First-principles data

monoclinic Rb$_{3}$ScPu$_{2}$S$_{6}$ (space group C2/m)
functional: r2SCAN+rVV10
NN Sc–S separation: 2.65 angstrom
NN Pu–S separation: 2.80 angstrom
NN Rb–S separation: 3.27 angstrom

orthorhombic Y$_{3}$Cu$_{6}$Ga$_{5}$ (space group Immm)
functional: r2SCAN
NN Cu–Ga separation: 2.45 angstrom
NN Y–Cu separation: 2.93 angstrom

orthorhombic TiTa$_{6}$Sn (space group Amm2)
functional: r2SCAN
NN Ti–Ta separation: 2.79 angstrom
NN Ta–Ta separation: 2.82 angstrom
NN Ti–Sn separation: 2.91 angstrom

trigonal LaScNi$_{2}$As$_{2}$ (space group P$\bar{3}$m1)
functional: r2SCAN
NN Ni–As separation: 2.36 angstrom
NN Sc–Ni separation: 2.80 angstrom
NN La–As separation: 3.13 angstrom